* lithium hexachloroiridate(IV) (Pnnm, orthorhombic): r2SCAN J_s 0.061 T
* Ce2NOS (P3m1, trigonal): r2SCAN magnetization M 0.20 μB per atom